DFT results

RbClO4 [P21/m] was studied in r2SCAN+rVV10, where its volume of the conventional unit cell equals 192.7 Å³ and its number of formula units Z equals 2. Within PBEsol, IrO₅W [Amm2, orthorhombic] is found to have a cell volume (Z = 2) of 181.1 Å³. rock-salt zinc telluride [Fm3̄m, cubic] was studied in LDA, where its unit cell volume (8 atoms) equals 174.3 Å³. Within HSE06, C₂Ge₂Ta₃Ti [P3m1, trigonal] is found to have a unit cell volume (8 atoms) of 110.7 Å³. CrSiTe3 [R-3] was studied in PBE+D3(BJ), where its cell volume (hexagonal axes, Z = 6) equals 780.6 Å³. Within HSEsol, InNb₂ [P2₁/m, monoclinic] is found to have a unit cell volume of 110.7 Å³ and a number of atoms in the cell of 6. Within HSE06, Ag₄AlGa₃S₈ [C2, monoclinic] is found to have a unit cell volume (32 atoms) of 691.8 Å³. Ni3CuAl4 [Pmmm] was studied in AM05, where its unit cell volume equals 95.85 Å³ and its number of formula units Z equals 1. HgInPTe [R3m, rhombohedral] was studied in LDA, where its cell volume V (hexagonal axes) equals 347.8 Å³, its number of formula units Z equals 3 and its volume per atom equals 28.98 Å³. Within MACE-MPA-0 (machine-learned potential), Ti3SbO2 [P-3m1] is found to have a cell volume of 76.05 Å³ and a number of formula units Z of 1. Within r2SCAN+rVV10, Au₃BrSe [R3m, rhombohedral] is found to have a unit cell volume (hexagonal axes, 15 atoms) of 395.1 Å³. LiO₈PaTa₂ [C2/m, monoclinic] was studied in r2SCAN, where its unit-cell volume equals 304.8 Å³ and its number of atoms in the cell equals 24. Within LDA, CaCu5-type Cu₅La is found to have a unit cell volume of 89.33 Å³ and a number of atoms in the cell of 6. Within r2SCAN+rVV10, Br₄InNa [P2₁2₁2₁, orthorhombic] is found to have a cell volume (24 atoms) of 751.9 Å³ and a volume per atom of 31.33 Å³. Cs₆OPo₂ [P3̄m1, trigonal] was studied in PBEsol, where its unit cell volume equals 383.5 Å³, its number of formula units Z equals 1 and its volume per atom equals 42.61 Å³. Within PBE, ZrTiO4 [Pc] is found to have a unit-cell volume of 134.3 Å³ and a number of atoms in the cell of 12. CsHO [Pnma, orthorhombic] was studied in r2SCAN, where its unit-cell volume (Z = 4) equals 222.6 Å³. perovskite barium metastannate was studied in PBEsol, where its cell volume V (Z = 1) equals 70.03 Å³. Within PBE, B1 strontium monoselenide is found to have a unit cell volume of 249.6 Å³ and a number of formula units Z of 4. Within PET-OMAD-S (machine-learned potential), CdISbSn [Pmmn, orthorhombic] is found to have a volume of the conventional unit cell (Z = 2) of 236.0 Å³. Within r2SCAN, Al₅NiTiW [P2, monoclinic] is found to have a unit cell volume of 116.2 Å³ and a number of formula units Z of 1. Mo₃Re₅ [P4/mmm, tetragonal] was studied in PBEsol, where its cell volume V (Z = 1) equals 119.1 Å³. Within r2SCAN+rVV10, Ir₂LiTe₄ [P3̄m1, trigonal] is found to have a cell volume (7 atoms) of 157.4 Å³. Within r2SCAN, BaCuScTe₃ [P2₁/m, monoclinic] is found to have a unit cell volume (Z = 2) of 370.4 Å³ and a volume per atom of 30.87 Å³. Li₄S₄Ti [I4̄2m, tetragonal] was studied in r2SCAN+rVV10, where its unit cell volume equals 362.5 Å³ and its number of atoms in the cell equals 18. MoN₂Zr [P6̄m2, hexagonal] was studied in optB88-vdW, where its unit cell volume (4 atoms) equals 44.29 Å³. Within r2SCAN+U, CuF₆MoTl₂ [Fm3̄m, cubic] is found to have a cell volume (40 atoms) of 624.4 Å³ and a volume per atom of 15.61 Å³. CdCsS₃Y [Cmcm, orthorhombic] was studied in r2SCAN+rVV10, where its unit cell volume (Z = 4) equals 676.1 Å³. Nb2IrB2 [Immm] was studied in r2SCAN, where its unit cell volume equals 120.4 Å³, its number of formula units Z equals 2 and its volume per atom equals 12.04 Å³. O₅Sn₂Zn [Pmn2₁, orthorhombic] was studied in HSE06, where its unit cell volume equals 190.9 Å³ and its number of formula units Z equals 2. Within LDA, OS₂Sr₃ [P3̄m1, trigonal] is found to have a volume of the unit cell of 134.0 Å³ and a number of formula units Z of 1. Within MS-PBEl, MgZrAuZn [F-43m] is found to have a cell volume V (16 atoms) of 289.2 Å³.